| formula | symmetry | theory | result |
|---|---|---|---|
| Bi₃Te₄ | Cmmm, no. 65 | r²SCAN+rVV10 | Bader volume averaged over Bi sites 27.9 Å³; Bader volume averaged over Te sites 41.4 Å³ |
| RbVOF₃ | Pbam, no. 55 | r²SCAN+U | Bader volume averaged over Rb sites 26.1 Å³; Bader volume averaged over V sites 7.2 Å³; Bader volume averaged over O sites 18.6 Å³; Bader volume averaged over F sites 14.4 Å³ |
| Nb₂VMo₃ | P4/mmm, no. 123 | r²SCAN | Bader volume averaged over Nb sites 14.8 Å³; Bader volume averaged over V sites 11.3 Å³; Bader volume averaged over Mo sites 18.2 Å³ |
| Y₂ScAs₃ | P3̄m1, no. 164 | r²SCAN | Bader volume averaged over Y sites 15.4 Å³; Bader volume averaged over Sc sites 11.4 Å³; Bader volume averaged over As sites 32.5 Å³ |
| ordered Hf₀.₅Zr₀.₅Ga | Amm2, no. 38 | r²SCAN | Bader volume averaged over Hf sites 16.6 Å³; Bader volume averaged over Zr sites 16.0 Å³; Bader volume averaged over Ga sites 21.4 Å³ |
| K₃ScV₂O₈ | P3̄m1, no. 164 | r²SCAN | Bader volume averaged over K sites 18.7 Å³; Bader volume averaged over Sc sites 8.4 Å³; Bader volume averaged over V sites 7.4 Å³; Bader volume averaged over O sites 16.7 Å³ |
| Ti2CuSi2 | C2/m | r²SCAN | Bader volume averaged over Ti sites 10.8 Å³; Bader volume averaged over Cu sites 14.1 Å³; Bader volume averaged over Si sites 17.6 Å³ |
| Sr₇Mn₇O₂₀ | P2/m, no. 10 | r²SCAN+U | Bader volume averaged over Sr sites 14.9 Å³; Bader volume averaged over Mn sites 7.3 Å³; Bader volume averaged over O sites 11.7 Å³ |
| YNi₄Zn₈ | I4/mmm, no. 139 | r²SCAN | Bader volume averaged over Y sites 14.8 Å³; Bader volume averaged over Ni sites 13.4 Å³; Bader volume averaged over Zn sites 13.8 Å³ |
| CsCeCuS₃ | Cmcm, no. 63 | r²SCAN+rVV10 | Bader volume averaged over Cs sites 36.2 Å³; Bader volume averaged over Ce sites 18.1 Å³; Bader volume averaged over Cu sites 13.6 Å³; Bader volume averaged over S sites 30.0 Å³ |
| γ-Bi₂MoO₆ | - | r²SCAN | Bader volume averaged over Bi sites 18.5 Å³; Bader volume averaged over Mo sites 9.0 Å³; Bader volume averaged over O sites 13.3 Å³ |
| tin(II) oxysulfate | P4̄2₁c, no. 114 | r²SCAN | Bader volume averaged over Sn sites 25.3 Å³; Bader volume averaged over S sites 3.5 Å³; Bader volume averaged over O sites 15.5 Å³ |